Simulation summary

When intermetallic CaMg₅La₄ (No. 10) is calculated with PBEsol, the volume of the conventional unit cell is 293.5 Å³ and the number of atoms in the cell is 10.

When intermetallic AuAg (No. 187) is calculated with EAM (force field), the volume of the conventional unit cell (Z = 1) is 33.70 Å³.

We ran r2SCAN on Zr16Au17In15 (Fmm2) and found that its volume of the conventional unit cell is 4356 Å³ and its number of formula units Z is 4.

When Sc₂SnSiSe₆ (No. 2) is calculated with r2SCAN+rVV10, the volume of the conventional unit cell is 586.2 Å³ and the number of formula units Z is 2.

When GeSi₂O₆ (No. 5) is calculated with PET-OMAD-S (machine-learned potential), the volume of the conventional unit cell is 235.7 Å³, the number of atoms in the cell is 18 and the volume per atom is 13.10 Å³.

We ran PET-MAD-S 1.6 (machine-learned potential) on NbTiSi2 (Pmn21) and found that its volume of the conventional unit cell (8 atoms) is 119.8 Å³.

We ran PBEsol on ordered Ta₀.₅Nb₀.₅W₀.₅Mo₀.₅ (No. 215) and found that its volume of the conventional unit cell (16 atoms) is 262.5 Å³.

We ran MACE-MPA-0 (machine-learned potential) on BaPb5ZrO8 (Immm) and found that its volume of the conventional unit cell (Z = 2) is 578.1 Å³ and its volume per atom is 19.27 Å³.

We ran r2SCAN+rVV10 on Rb₂KErCl₆ (rubidium potassium erbium chloride) (No. 14) and found that its volume of the conventional unit cell (20 atoms) is 628.0 Å³.

We ran PET-OMat-S (machine-learned potential) on intermetallic MnCu₄Cd₅ (No. 123) and found that its volume of the conventional unit cell is 166.1 Å³ and its number of atoms in the cell is 10.

When BaTl₂Se₂O₈ (No. 166) is calculated with r2SCAN+rVV10, the volume of the conventional unit cell (hexagonal axes) is 644.7 Å³, the number of formula units Z is 3 and the volume per atom is 16.53 Å³.

When AlB2-type titanium diboride is calculated with r2SCAN, the volume of the conventional unit cell is 25.53 Å³ and the number of formula units Z is 1.